crystal; space group; method; result
Zr₂RuAl₃; P6₃/mmc; r2SCAN; "principal EFG component V_zz at the Zr site 3.34 ×10²¹ V/m²; (V_xx − V_yy)/V_zz at the Zr site 0.00; magnitude of the Zr quadrupole coupling constant 14.2 MHz; max. NQR freq. (Zr) 4.26 MHz; principal EFG component V_zz at the Ru site 4.19 ×10²¹ V/m²; (V_xx − V_yy)/V_zz at the Ru site 0.00"
RuSnSb₆; C2/m; r²SCAN+rVV10; "principal EFG component V_zz at the Ru site -1.64 ×10²¹ V/m²; (V_xx − V_yy)/V_zz at the Ru site 0.71; magnitude of the Ru quadrupole coupling constant 18.3 MHz; max. NQR freq. (Ru) 5.08 MHz; principal EFG component V_zz at the Sn site -3.38 ×10²¹ V/m²; (V_xx − V_yy)/V_zz at the Sn site 0.97"
Ba₆NiAu₂; Pnnm; r2SCAN; "principal EFG component V_zz at the Ni site -0.50 ×10²¹ V/m²; (V_xx − V_yy)/V_zz at the Ni site 0.24; magnitude of the Ni quadrupole coupling constant 1.95 MHz; max. NQR freq. (Ni) 0.982 MHz"
Zr₂Ti₄Co₃N₃; C2/c; r2SCAN; "principal EFG component V_zz at the Zr site 2.74 ×10²¹ V/m²; (V_xx − V_yy)/V_zz at the Zr site 0.41; magnitude of the Zr quadrupole coupling constant 11.6 MHz; max. NQR freq. (Zr) 3.39 MHz"
K₄CaBr₆; R3̄c; r²SCAN+rVV10; "principal EFG component V_zz at the Ca site -0.057 ×10²¹ V/m²; (V_xx − V_yy)/V_zz at the Ca site 0.00; magnitude of the Ca quadrupole coupling constant 0.057 MHz; max. NQR freq. (Ca) 0.012 MHz; principal EFG component V_zz at the Br site 3.33 ×10²¹ V/m²; (V_xx − V_yy)/V_zz at the Br site 0.75"
Ti₄InBiN₂; P6̄m2; r2SCAN; "principal EFG component V_zz at the In site -27.2 ×10²¹ V/m²; (V_xx − V_yy)/V_zz at the In site 0.00; magnitude of the In quadrupole coupling constant 509 MHz; max. NQR freq. (In) 84.8 MHz; principal EFG component V_zz at the Bi site -52.4 ×10²¹ V/m²; (V_xx − V_yy)/V_zz at the Bi site 0.00"
ordered Sn₀.₁₂₅Ge₀.₈₇₅Te; R3m; r²SCAN+rVV10; "principal EFG component V_zz at the Sn site -2.48 ×10²¹ V/m²; (V_xx − V_yy)/V_zz at the Sn site 0.00"
C₁₇H₁₅BrO₄; P1̄; r²SCAN+rVV10; "principal EFG component V_zz at the Br site 72.7 ×10²¹ V/m²; (V_xx − V_yy)/V_zz at the Br site 0.13; magnitude of the Br quadrupole coupling constant 543 MHz; max. NQR freq. (Br) 272 MHz"
La3IrIn5; P-62m; r2SCAN; "principal EFG component V_zz at the La site -5.56 ×10²¹ V/m²; magnitude of the La quadrupole coupling constant 27.7 MHz; max. NQR freq. (La) 5.94 MHz"
Zr₂GaAl₂; Fdd2; r2SCAN; "principal EFG component V_zz at the Zr site -2.22 ×10²¹ V/m²; (V_xx − V_yy)/V_zz at the Zr site 0.55; magnitude of the Zr quadrupole coupling constant 9.43 MHz; max. NQR freq. (Zr) 2.69 MHz; principal EFG component V_zz at the Ga site 6.19 ×10²¹ V/m²; (V_xx − V_yy)/V_zz at the Ga site 0.95"
Cs₂KNiBr₆; P3̄m1; r²SCAN+U+rVV10; "principal EFG component V_zz at the Br site 31.9 ×10²¹ V/m²; (V_xx − V_yy)/V_zz at the Br site 0.02; magnitude of the Br quadrupole coupling constant 238 MHz; max. NQR freq. (Br) 119 MHz"
Fe₂Pd₈Pt; Immm; r2SCAN; principal EFG component V_zz at the Fe site -2.02 ×10²¹ V/m²
Sc4Cu3Al; P4/mmm; r2SCAN; "principal EFG component V_zz at the Sc site -0.11 ×10²¹ V/m²; (V_xx − V_yy)/V_zz at the Sc site 0.22; magnitude of the Sc quadrupole coupling constant 0.591 MHz; max. NQR freq. (Sc) 0.126 MHz; principal EFG component V_zz at the Al site -0.64 ×10²¹ V/m²; (V_xx − V_yy)/V_zz at the Al site 0.00"
Ba₃SmInS₆; R3̄c; r²SCAN+rVV10; "principal EFG component V_zz at the Ba site 4.63 ×10²¹ V/m²; (V_xx − V_yy)/V_zz at the Ba site 0.09; magnitude of the Ba quadrupole coupling constant 26.4 MHz; max. NQR freq. (Ba) 13.2 MHz; principal EFG component V_zz at the In site -1.62 ×10²¹ V/m²; (V_xx − V_yy)/V_zz at the In site 0.00"
primitive tetragonal YRh₄B₄; -; r2SCAN; "principal EFG component V_zz at the Y site -6.31 ×10²¹ V/m²; (V_xx − V_yy)/V_zz at the Y site 0.00; principal EFG component V_zz at the Rh site -2.97 ×10²¹ V/m²; (V_xx − V_yy)/V_zz at the Rh site 0.55; principal EFG component V_zz at the B site -0.42 ×10²¹ V/m²; (V_xx − V_yy)/V_zz at the B site 0.51"
MgZnNiF₆; P3̄1c; r²SCAN+U; "principal EFG component V_zz at the F site -7.84 ×10²¹ V/m²; (V_xx − V_yy)/V_zz at the F site 0.97"